Calculated properties

Sn2Pb2SSe3 (P4mm, #99) by LDA -> unit cell volume 206.7 Å³, number of formula units Z 1
InSb-I by PET-OMat-S (machine-learned potential) -> unit cell volume 292.0 Å³, number of formula units Z 4
CdZr5 (P4/mmm, #123) by MS-PBEl -> unit cell volume (Z = 1) 136.3 Å³
NiSi8 (R3m) by r2SCAN -> unit cell volume (hexagonal axes, 27 atoms) 487.1 Å³